Computed values

compound & space group & functional & result \\
\hline
Ni4AuCuSn2 & R-3m & PET-OMat-S (machine-learned potential) & cell volume (hexagonal axes, Z = 3) 338.0 Å³; volume per atom 14.08 Å³ \\
Cd3Hg & P63/mmc, #194 & r2SCAN+rVV10 & conventional cell volume 173.0 Å³; number of formula units Z 2; volume per atom 21.62 Å³ \\
CoFe & Cmme, #67 & DFT-PBEsol & cell volume V (8 atoms) 86.82 Å³ \\
Bi2SbTe3 & P-3m1 & rev-vdW-DF2 & conventional cell volume 409.3 Å³; number of atoms in the cell 12 \\
B4GaP4Sb & I-4, #82 & DFT-PBEsol & cell volume V 282.1 Å³; number of formula units Z 2 \\
Hf3O2S4 & C2/m, #12 & r2SCAN+rVV10 & volume of the unit cell 340.6 Å³; number of atoms in the cell 18 \\
SrBi2O4 & R-3m & PBEsol+D3(BJ) & unit-cell volume (hexagonal axes, Z = 3) 393.4 Å³ \\
BaPdZn2 & R3m, #160 & PET-OMAD-S (machine-learned potential) & cell volume V (hexagonal axes) 281.1 Å³; number of atoms in the cell 12 \\
Cu2V & Immm, #71 & DFT-HSE06 & cell volume V (Z = 2) 72.66 Å³ \\
Al2PAs & Pmn21 & GFN1-xTB (tight binding) & unit-cell volume (8 atoms) 171.6 Å³ \\
F12Mg4Na3Rb & R3, #146 & DFT-r2SCAN & unit cell volume (hexagonal axes) 717.0 Å³; number of formula units Z 3 \\
HfNa2Rb2Te4 & C222, #21 & r2SCAN+D3(BJ) & cell volume (18 atoms) 733.6 Å³ \\
N3TiW2 & Cm, #8 & DFT-r2SCAN & unit cell volume 118.9 Å³; number of atoms in the cell 12 \\
Al2Ga3InN6 & Cm, #8 & PET-OMat-S (machine-learned potential) & unit cell volume 288.3 Å³; number of atoms in the cell 24; volume per atom 12.01 Å³ \\
Na2Mn2CS & P4mm & DFT-PBEsol & unit cell volume (6 atoms) 106.9 Å³ \\
BCRu & Amm2, #38 & MACE-MPA-0 (machine-learned potential) & unit cell volume 55.22 Å³; number of formula units Z 2 \\
paraelectric ISSb & - & r2SCAN0 & unit cell volume 378.6 Å³; number of atoms in the cell 12; volume per atom 31.55 Å³ \\
F3HV2 & Amm2, #38 & DFT-r2SCAN & cell volume (12 atoms) 135.2 Å³; volume per atom 11.27 Å³ \\
Ba2ErPO6 & Fm-3m & DFT-r2SCAN & volume of the conventional unit cell (40 atoms) 511.2 Å³ \\
Ba2HgNi & R3m, #160 & PET-OMat-S (machine-learned potential) & cell volume (hexagonal axes, 12 atoms) 468.5 Å³ \\
HgSeSn & P3m1, #156 & DFT-PBEsol & unit-cell volume (3 atoms) 79.01 Å³ \\
Be3(AsO4)2·2H2O & C2/c & r2SCAN+rVV10 & cell volume (Z = 4) 729.6 Å³; volume per atom 9.600 Å³ \\
GaInS2 & R-3m & SCAN+rVV10 & unit cell volume (hexagonal axes) 247.9 Å³; number of atoms in the cell 12 \\
ordered Ba0.5Sr3.5PdAu3 & Fmm2, #42 & DFT-r2SCAN & unit cell volume 1887 Å³; number of atoms in the cell 64; volume per atom 29.48 Å³ \\
LiTiV2N4 & Cmmm & DFT-PBEsol & cell volume V (16 atoms) 135.2 Å³; volume per atom 8.450 Å³ \\
Sr3ScAs3 & Pnma & DFT-r2SCAN & unit cell volume (Z = 4) 837.8 Å³; volume per atom 29.92 Å³ \\
K2CdUTe4 & P2/m & r2SCAN+rVV10 & volume of the conventional unit cell 278.8 Å³; number of atoms in the cell 8 \\
N2SiSr & P21/c, #14 & r2SCAN+rVV10 & conventional cell volume (Z = 4) 218.1 Å³; volume per atom 13.63 Å³ \\
NNb & Fm-3m, #225 & OFR2 & conventional cell volume 85.20 Å³; number of formula units Z 4 \\
ordered Ga0.25Al0.75As & Amm2, #38 & PET-OMat-S (machine-learned potential) & volume of the unit cell (16 atoms) 377.8 Å³ \\
PbSe2 & I4/mcm & GFN1-xTB (tight binding) & cell volume V (Z = 4) 279.6 Å³ \\
ordered Mg0.5Zn0.5Te & P3m1, #156 & DFT-PBEsol & unit cell volume (4 atoms) 122.6 Å³ \\